Simulation summary

Compound; Symmetry; System; Method; Remark; Result
IrLaSr₂; P3m1; -; DFT (r2SCAN); -; "energy above hull 51 meV/atom; cohesive energy 4.01 eV/atom; density 5.12 g/cm³; formation energy with spin-orbit coupling -0.319 eV/atom"
Fe₃VZr₂; R-3m; 120° spin structure; DFT (PBEsol); -; net magnetic moment 0.00 μB per atom
Ba₂Ge₅N₈; Pmn2₁; holes; r2SCAN with spin–orbit coupling; -; "highest power factor over relaxation time (300 K) 22 ×10¹⁰ W/(m K² s); highest power factor over relaxation time (600 K) 29 ×10¹⁰ W/(m K² s); highest power factor over relaxation time (900 K) 32 ×10¹⁰ W/(m K² s)"
SrAs₂O₆; P6₃/mcm; electrons; r2SCAN with spin–orbit coupling; -; "Seebeck coefficient at 900 K (doping 1e+18 per cm³) -548 μV/K; Seebeck coefficient at 900 K (doping 1e+19 per cm³) -351 μV/K; Seebeck coefficient at 900 K (doping 1e+20 per cm³) -169 μV/K"
Tl2Lu3Cu5S8; Cm; -; DFT (r2SCAN); -; "energy above hull 0.0 meV/atom; cohesive energy 4.53 eV/atom; density 7.09 g/cm³; formation energy with spin-orbit coupling -1.163 eV/atom"
YGG (Ga₅Y₃O₁₂); -; O vacancy defect (VO); r2SCAN with HSE06 band edges; further charges may be stable; "zero phonon line (hole capture at charge +1) 2.80 eV; relaxation energy (hole capture at charge +1) 1.39 eV; mean phonon energy (hole capture at charge +1) 43 meV; lower bound on the Huang Rhys factor (hole capture at charge +1) 32.3; classical barrier to nonradiative capture (hole capture at charge +1) 0.35 eV; emission peak if radiative (hole capture at charge +1) 1.40 eV"
MoO₅S; P-1; -; r2SCAN+U; -; distance to the next valence band of its spin 0.09 eV
Tl5NbS4Cl2; Amm2; -; r2SCAN+rVV10; -; "electrons per atom (filled shells, Tl 6s) 1.9; band centre from the valence band top (filled shells, Tl 6s) -4.09 eV; electrons per atom (filled shells, Tl 6p) 0.9; electrons per atom (filled shells, Nb 4d) 3.8; electrons per atom (filled shells, S 3p) 4.5; band centre from the valence band top (filled shells, S 3p) -2.08 eV"
amorphous Hf90Al10 oxynitride with 45% N; -; -; r2SCAN+rVV10; "a learned potential made the glass; this method failed its lab check; its conductivities tend to be low"; "Allen-Feldman thermal conductivity (100 K) 0.395 W/(m K); Allen-Feldman thermal conductivity (150 K) 0.534 W/(m K); Allen-Feldman thermal conductivity (200 K) 0.644 W/(m K); Allen-Feldman thermal conductivity (250 K) 0.727 W/(m K); Allen-Feldman thermal conductivity (400 K) 0.866 W/(m K); Allen-Feldman thermal conductivity (500 K) 0.911 W/(m K)"
MnCs₂Po₂; Ibam; -; r2SCAN+rVV10; -; "electron mass (along c) 0.27 m_e; electron mass (along a) 0.29 m_e; electron mass (along b) 0.30 m_e"
Ca2Ir2Al; C2/c; -; DFT (r2SCAN); -; "field gradient Vzz (Ca) 3.82 ×10²¹ V/m²; field gradient's asymmetry (Ca) 0.81; quadrupole coupling size (Ca) 3.77 MHz; highest NQR line (Ca) 0.752 MHz; field gradient Vzz (Al) -3.43 ×10²¹ V/m²; field gradient's asymmetry (Al) 0.66"
amorphous C38Si32H30 at 2.002 g/cm³; -; -; r2SCAN+rVV10; a learned potential made the glass; "harmonic heat capacity (500 K) 1.24 J/(g K); harmonic heat capacity (600 K) 1.34 J/(g K)"
γ0-MgLi₂SiO₄; -; -; DFT (r2SCAN); -; "electrons per atom (filled shells, Si 3p) 0.9; band centre from the valence band top (filled shells, Si 3p) -3.47 eV; electrons per atom (filled shells, O 2p) 5.3; band centre from the valence band top (filled shells, O 2p) -1.89 eV"
Ni₂ZrGe₂; P4/nmm; -; DFT (r2SCAN); -; formation energy -0.57 eV per atom
In₄Ir₂La₃; P-6; -; DFT (r2SCAN); -; "absorption of a small sphere in water (400 to 700 nm) 15 μm²/μm³; absorption of a small sphere in water (700 to 1350 nm) 5.6 μm²/μm³"
Al₄BaS₇; Pmn2₁; -; DFT (r2SCAN); -; "strongest Raman line 264 cm-1; strongest Raman line percent of area 49; strongest Raman line efficiency 460 ×10⁻⁹ per cm per sr; total Raman efficiency 930 ×10⁻⁹ per cm per sr; mean electronic permittivity 4.55"
ZrHg₃S₂Cl₆ (11-1) surface; P2₁/c; Hg-terminated, with Cl beneath, from the bulk band edges; hybrid DFT (HSE06); -; surface electron affinity 4.03 eV
Co₄W₃Nb₂; P-3m1; -; DFT (r2SCAN); -; net magnetic moment 0.90 μB per atom
CdGeCl₆; R-3; in the CdSnCl₆ lattice; DFT (r2SCAN); doubtful; hole mass (harmonic mean over directions) 2.071 m_e
FeV2O6; P42nm; -; r2SCAN+U; -; "electron density of states mass 5.9 m_e; effective density of conduction states at 300 K 3.6e+20 per cm³; distance to the next conduction band of its spin 0.00 eV; hole mass 9.7 m_e; hole density of states mass 18 m_e; effective density of valence states at 300 K 1.9e+21 per cm³"
Fe2CoNi5; Pbam; -; DFT (r2SCAN); -; states at the Fermi level 0.39 per eV per atom
PtFeV₂; P4/mmm; -; DFT (r2SCAN); -; net magnetic moment 0.23 μB per atom
Mo₃Ta₃Si₈; Amm2; -; DFT-LDA; doubtful: it includes the strain energy of another functional's geometry; formation energy -0.46 eV per atom
Pd₆NiSb; C2/m; -; r2SCAN with spin–orbit coupling; -; orbital moments (spins along b, Ni) 0.073 μB
ScNaSe₂; P3m1; -; DFT (PBEsol); doubtful; hole mass (harmonic mean over directions) 0.385 m_e
La4Cu3S4O4; Fmm2; neutral O vacancy (site 2 of 2), 30-atom cell; hybrid DFT (HSE06); -; density of states within about 0.4 eV of the Fermi level 0.000 states/eV per atom
Nb14IrPt; Cmmm; -; DFT (r2SCAN); -; "mean Bader basin volume (Nb) 16.8 Å³; mean Bader basin volume (Ir) 22.3 Å³; mean Bader basin volume (Pt) 22.1 Å³"
ZnPt₃Ca₂; R-3m; -; revTPSS; -; density of states within about 0.4 eV of the Fermi level 0.367 states/eV per atom
BiAgOF₂; Cmcm; -; DFT (r2SCAN); -; "energy above hull 28 meV/atom; cohesive energy 3.61 eV/atom; density 7.98 g/cm³; formation energy with spin-orbit coupling -1.552 eV/atom"
In₄AgNi; P4/mbm; (2,2) superlattice; DFT (r2SCAN); -; density of states within about 0.4 eV of the Fermi level 0.416 states/eV per atom
post-aragonite BaCO₃; -; -; DFT (r2SCAN); -; "mean on site force constant (Ba) 89 N/m; mean on site force constant (C) 876 N/m; mean on site force constant (O) 368 N/m"
GaAcO₃; R-3c; -; r2SCANh; -; net magnetic moment 0.00 μB per atom